Crystal & Symmetry & System & Functional & Electron lifetime at 2 eV (G0W0 on PBEsol) [fs] & Electron inelastic mean free path at 2 eV (G0W0 on top of PBEsol) [nm] & PBEsol+G0W0 quasiparticle lifetime of holes 2 eV below the Fermi level [fs] & hot-hole inelastic scattering length at 2 eV by G0W0 starting from PBEsol [nm] & Electron inelastic mean free path at 5 eV (G0W0 on top of PBEsol) [nm] \\
\hline
BiIn$_{4}$Te$_{3}$ & I4/mmm & start: PBEsol & G0W0@PBEsol & 13.0 & 10.1 & 7.1 & 4.7 & 2.2 \\